{"compound": "M'-fergusonite erbium orthotantalate", "method": "PET-OMat-S (machine-learned potential)", "unit cell volume [Å³]": 148.5, "number of formula units Z": 2}
{"compound": "Sc2Ge2Te5", "space_group": "Cm", "method": "PET-MAD-S 1.6 (machine-learned potential)", "unit cell volume [Å³]": 529.4, "number of formula units Z": 2, "volume per atom [Å³]": 29.41}
{"compound": "CuSb2GaSe5", "space_group": "P3m1", "method": "PBE+D3(BJ)", "unit cell volume [Å³]": 200.8, "number of atoms in the cell": 9, "volume per atom [Å³]": 22.31}
{"compound": "ordered Cd0.25Hg0.75S", "space_group": "P-43m", "method": "TM", "conventional cell volume (8 atoms) [Å³]": 206.1}
{"compound": "PbSi9", "space_group": "R3m", "method": "r2SCAN", "unit-cell volume (hexagonal axes) [Å³]": 652.0, "number of atoms in the cell": 30, "volume per atom [Å³]": 21.73}
{"compound": "titanite-type CaSi2O5", "space_group": "C2/c", "method": "MS1", "unit cell volume [Å³]": 326.8, "number of formula units Z": 4}
{"compound": "KAcTe2", "space_group": "R-3m", "method": "r2SCANh", "cell volume (hexagonal axes) [Å³]": 500.6, "number of atoms in the cell": 12, "volume per atom [Å³]": 41.72}
{"compound": "Pb5SSe3Te", "space_group": "I4mm", "method": "PBEsol", "unit cell volume [Å³]": 580.6, "number of atoms in the cell": 20, "volume per atom [Å³]": 29.03}
{"compound": "GeSi3", "space_group": "R3", "method": "GFN1-xTB (tight binding)", "conventional cell volume (hexagonal axes) [Å³]": 812.4, "number of formula units Z": 9}
{"compound": "GeSi2N4", "space_group": "Fd-3m", "method": "r2SCAN", "unit-cell volume (56 atoms) [Å³]": 491.1}
{"compound": "Ba3Ca4", "space_group": "I4/mmm", "method": "PET-MAD-S 1.6 (machine-learned potential)", "remark": "doubtful: it relaxed to a cell whose proportions differ from the given one's by over 8%", "unit cell volume [Å³]": 722.3, "number of formula units Z": 2}
{"compound": "Al6N5P", "space_group": "P3m1", "method": "r2SCAN", "unit-cell volume [Å³]": 140.5, "number of formula units Z": 1}
{"compound": "Au3GaSb", "space_group": "P21/m", "method": "r2SCAN", "cell volume V [Å³]": 231.9, "number of atoms in the cell": 10}
{"compound": "PrB6 (praseodymium hexaboride)", "space_group": "Pm-3m", "method": "revPBE+D3", "conventional cell volume (Z = 1) [Å³]": 69.37}
{"compound": "tetragonal lead(II) titanate", "space_group": "P4mm", "method": "PBE", "conventional cell volume [Å³]": 69.96, "number of atoms in the cell": 5}
{"compound": "Mg3Cd2ZnTe6", "space_group": "P-4m2", "method": "r2SCAN", "conventional cell volume (12 atoms) [Å³]": 400.5}
{"compound": "In3GaBi4", "space_group": "P-43m", "method": "WC", "volume of the conventional unit cell [Å³]": 295.3, "number of formula units Z": 1}
{"compound": "Sc4CoRu", "space_group": "P4/mmm", "method": "r2SCAN", "cell volume V [Å³]": 117.4, "number of atoms in the cell": 6}
{"compound": "ordered In0.2Al0.8N", "space_group": "I-4m2", "method": "HSE06", "unit cell volume [Å³]": 225.7, "number of atoms in the cell": 20}
{"compound": "La8CoNiPt2", "space_group": "P2/m", "method": "r2SCAN", "unit-cell volume (Z = 1) [Å³]": 379.9}
{"compound": "V2FePt3", "space_group": "Cmmm", "method": "PBEsol", "remark": "not the ground state", "unit cell volume [Å³]": 162.4, "number of atoms in the cell": 12}
{"compound": "MgAuP", "space_group": "P-62m", "method": "PET-OMat-S (machine-learned potential)", "unit cell volume [Å³]": 159.6, "number of formula units Z": 3}
{"compound": "MgTbNi", "space_group": "Cmcm", "method": "PBEsol", "unit cell volume [Å³]": 244.0, "number of atoms in the cell": 12, "volume per atom [Å³]": 20.34}
{"compound": "Cd2PbHgSTe3", "space_group": "Pm", "method": "LDA", "unit cell volume (8 atoms) [Å³]": 268.2}